First-principles data

## barium iron chromium oxide BaFeCr₂O₈ [C2/m, no. 12]
r²SCAN+U results
convex hull distance ΔE_hull: 56 meV atom⁻¹
crystallographic density Dx: 3.87 g cm⁻³

## magnesium manganese tungsten oxide MgMnWO₆ [P4₂nm, no. 102]
r²SCAN+U results
Mn NQCC (absolute value): 9.77 MHz
highest NQR transition frequency for Mn: 2.84 MHz
zz component of the W electric-field-gradient tensor in its principal axis system: -5.00 ×10²¹ V/m²
EFG asymmetry parameter η at the W site: 0.96

## orthorhombic Co₂Si(001) on top of rhombohedral CaPtF₆(112̄0)
r²SCAN+rVV10 results
minimum atom–atom distance between film and substrate: 1.63 Å
interfacial dipole: -1.17 eV

## molybdenum chromium platinum nitride Mo₂CrPtN [P4/mmm, no. 123]
HSE06 hybrid DFT results
remark: doubtful
largest local magnetic moment (spin contribution): 2.947 μB

## intermetallic SrCa₂Zn₂ [Cmmm, no. 65]
r2SCAN meta-GGA results
lightness in the CIE L*a*b* color space: 88
a* coordinate in CIELAB color space: 0.00
CIELAB b*: 6
C* value in CIELAB color space: 6

## lanthanum nickel phosphide La₂NiP₂ [P6₃/mmc, no. 194]
r2SCAN meta-GGA results
elastic constant C11: 151 GPa
elastic constant C12: 64.6 GPa
elastic constant C13: 71.4 GPa
elastic constant C33: 148 GPa
elastic constant C44: 59.3 GPa

## ytterbium osmium oxide Yb₂Os₂O₇ [Imma, no. 74]
r2SCAN meta-GGA results
net magnetization: 0.18 Bohr magnetons per atom

## intermetallic Ti₄V₃Mo₄ [C2/m, no. 12]
r2SCAN meta-GGA results
plasma frequency: 3.21 eV
rms Fermi velocity ⟨v_F²⟩^(1/2): 2.56 ×10⁵ m/s
interconnect figure of merit ρλ: 13.6 ×10⁻¹⁶ Ω m²
minimum plasma frequency: 2.17 eV
ωp,max: 4.25 eV
product of bulk resistivity and mean free path (ρ0λ) along the optimal axis: 8.19 ×10⁻¹⁶ Ω m²

## As1 Cu1 Mn1 O6 [P3̄1c, no. 163]
r²SCAN+U results
shortest As–O bond length: 1.83 Å
shortest Mn–O bond length: 1.87 Å
shortest Cu–O bond length: 2.05 Å

## rubidium silver beryllium fluoride RbAgBe₂F₆ [C2/c, no. 15]
r2SCAN meta-GGA results
convex hull distance ΔE_hull: 13 meV atom⁻¹
cohesive energy Ec: 4.61 eV/atom
crystallographic density Dx: 3.99 g cm⁻³

## potassium niobium phosphide K₆NbP₄ [P6₃mc, no. 186]
r²SCAN+rVV10 results
maximum ρλ over the transport axes: 189 ×10⁻¹⁶ Ω m²
current spin polarisation P: -100 %

## NaN3 [R-3m]
DFT (PBEsol) results
minimum optical phonon frequency ω_min at the Γ point (imaginary modes negative): 123.5 cm-1

## hafnium tantalum nitride HfTa₃N₆ [P2₁/m, no. 11]
r2SCAN meta-GGA results
crystallographic density Dx: 12.29 g cm⁻³
cohesive energy Ec: 7.27 eV/atom
density of states at the Fermi level: 0.20 per eV per atom

## rubidium radium iron fluoride RbRa₂Fe₂F₉ [P1, no. 1]
r²SCAN+U results
convex hull distance ΔE_hull: 6 meV atom⁻¹
crystallographic density Dx: 6.20 g cm⁻³
spin-orbit-corrected formation energy per atom: -3.291 eV/atom

## intermetallic CaAgAl₆ [P4/mmm, no. 123]
r2SCAN meta-GGA results
abs. cross section per particle volume (small sphere in water, 400–700 nm): 8.1 μm²/μm³
abs. cross section per particle volume (small sphere in water, 700–1350 nm): 4.2 μm²/μm³

## intermetallic Sc₃Ti₃Ru₂Al₄ [I4/mmm, no. 139]
mBEEF results
E_form: -0.51 eV/atom

## thallium ruthenium oxide Tl₂Ru₂O₇ [Fd3̄m, no. 227]
r2SCAN meta-GGA results
elastic constant C11: 278 GPa
elastic constant C12: 122 GPa
elastic constant C44: 84.0 GPa

## ordered Ge₀.₁₂₅Si₀.₈₇₅O₂ [P3₁21, no. 152]
r2SCAN meta-GGA results
cv at 298 K: 0.685 J/g·K

## B8 Ba4 Br3 Ga2 Na1 O18 [P4₂nm, no. 102]
r2SCAN meta-GGA results
2p-projected electron count per B site in the occupied bands: 1.1
occupied B 2p band center relative to the valence band maximum: -6.10 eV
2p-projected electron count per O site in the occupied bands: 5.0
occupied O 2p band center relative to the valence band maximum: -3.99 eV
4p-projected electron count per Br site in the occupied bands: 5.7
occupied Br 4p band center relative to the valence band maximum: -1.87 eV

## NaClO2·3H2O [P-1]
r²SCAN+rVV10 results
elastic constant C24: -5.3 GPa
elastic constant C25: 5.4 GPa
elastic constant C26: 2.7 GPa
elastic constant C34: -0.6 GPa
elastic constant C35: 8.1 GPa
elastic constant C36: 4.6 GPa

## FeAl₂O₄ (ferrous aluminate) [Imma, no. 74]
r²SCAN+U results
net magnetization: 0.00 Bohr magnetons per atom

## DyFe2Si2 [I4/mmm]
r2SCAN meta-GGA results
bulk elastic modulus: 133 GPa

## Ba5In2As [I4/mcm]
r2SCAN meta-GGA results
4s-projected electron count per As site in the occupied bands: 1.9
As 4s-band center vs. EF (occupied states): -9.82 eV
4p-projected electron count per As site in the occupied bands: 4.9
As 4p-band center vs. EF (occupied states): -1.87 eV

## intermetallic Ti₂Pd₂Sn [R3̄m, no. 166]
r2SCAN meta-GGA results
mean Bader effective charge QB of Ti: 1.15 e
mean Bader effective charge QB of Pd: -1.05 e
mean Bader effective charge QB of Sn: -0.20 e